Computed values

[r²SCAN+rVV10] In3Sn2GeTe6 (C2/m, #12): (ρλ)_max (worst transport axis) = 21.1 ×10⁻¹⁶ Ω m²
[DFT (r2SCAN)] ScHf2TiN4 (P2/m, #10): (ρλ)_max (worst transport axis) = 15.3 ×10⁻¹⁶ Ω m²
[DFT (r2SCAN)] CrNi2Pt (I-4m2, #119): (ρλ)_max (worst transport axis) = 11.1 ×10⁻¹⁶ Ω m²
[DFT (r2SCAN)] V3MoAl (P-1): (ρλ)_max (worst transport axis) = 25.1 ×10⁻¹⁶ Ω m²
[DFT (r2SCAN)] PtCuAl3 (P21/m): (ρλ)_max (worst transport axis) = 16.4 ×10⁻¹⁶ Ω m²
[DFT (r2SCAN)] Ca8RhAg2 (C2/m, #12): (ρλ)_max (worst transport axis) = 24.6 ×10⁻¹⁶ Ω m²
[DFT (r2SCAN)] Cu4P (I-42m, #121): (ρλ)_max (worst transport axis) = 32.6 ×10⁻¹⁶ Ω m²
[DFT (r2SCAN)] LaCe2RhPd2Pb3 (Amm2): (ρλ)_max (worst transport axis) = 54.5 ×10⁻¹⁶ Ω m²
[DFT (r2SCAN)] Ca2Rh3PdGe4 (P-4m2, #115): (ρλ)_max (worst transport axis) = 25.3 ×10⁻¹⁶ Ω m²
[DFT (r2SCAN)] HoRh2Si2 (I4/mmm): (ρλ)_max (worst transport axis) = 19.0 ×10⁻¹⁶ Ω m²
[DFT (r2SCAN)] BaIn2GaSn (Imm2, #44): (ρλ)_max (worst transport axis) = 102 ×10⁻¹⁶ Ω m²
[r²SCAN+rVV10] delafossite TlYbSe2: (ρλ)_max (worst transport axis) = 172 ×10⁻¹⁶ Ω m²